Compound & Symmetry & Theory & n-type conductivity effective mass from HSE06 bands [m_e] \\
\hline
Al3AgAs2Se2 & P-4m2 & a thermal average over PBEsol's bands (fitted to HSE06's) & 0.179 \\